Calculated properties

Ca$_2$TaO$_3$ in Immm, #71, at a pressure of 8 GPa by mBEEF => density of states within about 0.2 eV of the Fermi energy 0.382 states/eV per atom
YCuBC in P4/nmm, (100) surface, 7.1 Å film by GGA-PBEsol => density of states within about 0.2 eV of the Fermi energy 0.411 states/eV per atom
IrRhZnSi in F-43m, #216 by r²SCAN+rVV10+SOC => density of states within about 0.2 eV of the Fermi energy 0.423 states/eV per atom, Fermi-surface average of v$_F$ 3.954 10⁵ m/s
In$_2$Al$_3$NSb$_4$ in R3m, #160, in the unit cell of In$_2$Ga$_3$NSb$_4$ by GGA-PBEsol => density of states within about 0.2 eV of the Fermi energy 0.185 states/eV per atom
Sc$_2$NiAs, thin film exposing the (010) face, roughly 9 angstroms thick, using the ordered phase's crystallographic axes, outermost nickel atoms replaced by gold by GGA-PBEsol => density of states within about 0.2 eV of the Fermi energy 0.629 states/eV per atom, spin polarisation in the vicinity of the Fermi level 10.28 %, largest atomic spin magnetic moment 0.225 μB
GaAlNAs in P222$_1$, #17, +2% isotropic strain within the (010) plane by N12-SX (remark: doubtful: the average over energy may be far from the value at the Fermi level itself, and can even change the other way) => density of states within about 0.2 eV of the Fermi energy 0.052 states/eV per atom
Ti$_6$InSn in Pm-3, #200 by GGA-PBEsol => density of states within about 0.2 eV of the Fermi energy 1.513 states/eV per atom, G$_H$ 47.45 GPa, isotropic Young's modulus in the Voigt–Reuss–Hill (VRH) scheme 125.9 GPa, elastic stiffness constant C$_{11}$ 209.7 GPa, elastic stiffness constant C$_{12}$ 76.60 GPa, elastic stiffness constant C$_{44}$ 37.73 GPa
Cd$_4$Co in I4/m, #87, +1.5% isotropic strain within the (001) plane by r²SCAN (remark: doubtful: this method may have relaxed the cell to another structure than the given one) => density of states within about 0.2 eV of the Fermi energy 0.373 states/eV per atom, strain energy per atom -1.222 meV atom⁻¹, mean in-plane stress (negative in compression) -2.018 GPa